Simulation summary

[r2SCAN+rVV10 with HSE06 band edges] Fd-3m Ge(110) on P41212 MgAs4(100): valence offset (film less substrate) = 0.45 eV, conduction offset (film less substrate) = -0.28 eV
[r2SCAN] Cs2Am(AsO4)2 in I41/amd: energy of formation = -2.0 eV/atom